First-principles data

According to PBEsol, Ba3Sc2ZrO9 (barium scandium zirconium oxide) (space group P-3m1) has a unit-cell volume of 216.0 Å³, a number of atoms in the cell of 15 and a volume per atom of 14.40 Å³.

According to r²SCAN+D3(BJ), NbS3-I (space group P-1) has a unit-cell volume (Z = 4) of 304.2 Å³.

At the r²SCAN level, Y2RuF2 (yttrium ruthenium fluoride) (space group I4/mmm) shows a conventional cell volume (Z = 2) of 162.5 Å³ and a volume per atom of 16.25 Å³.

At the r²SCAN level, MgHfPt2Sb2 (magnesium hafnium platinum antimonide) (space group I-42d) shows a volume of the conventional unit cell of 507.6 Å³ and a number of formula units Z of 4.